Crystal  Space group  Functional  Result
tetragonal AgBr4Li3  I-42m  r2SCAN+SOC  conventional cell volume (Z = 2) 419.5 Å³
cubic Au3CuIn4Zr4  P-43m  r2SCAN  unit cell volume 263.3 Å³; number of formula units Z 1
cubic GeTe  Fm-3m  LDA  unit-cell volume (Z = 4) 203.6 Å³
monoclinic Ag2Ge13O24  P21/c  r2SCAN  volume of the unit cell 813.5 Å³; number of formula units Z 2
tetragonal AlRu4SiTaTi  P4/mmm  HSE06  conventional cell volume (Z = 1) 110.1 Å³
orthorhombic Al2Cu3Te5  Cmc21  r2SCAN  volume of the conventional unit cell 1076 Å³; number of atoms in the cell 40
orthorhombic MoN6W2  C222  MACE-MPA-0 (machine-learned potential)  volume of the unit cell 383.5 Å³; number of atoms in the cell 18
Sr9PN5  Cm  PBE0  cell volume V (Z = 2) 698.4 Å³
tetragonal GeLi6S  I41/amd  r2SCAN  unit cell volume 451.8 Å³; number of formula units Z 4
sinoite (disilicon dinitride oxide)  -  PBEsol+D3  unit cell volume (20 atoms) 238.4 Å³
TiGeO3  R-3  r2SCAN  volume of the conventional unit cell (hexagonal axes) 435.6 Å³; number of atoms in the cell 30; volume per atom 14.52 Å³
VN2Br2  Immm  HSE06+D3  unit cell volume (Z = 2) 215.0 Å³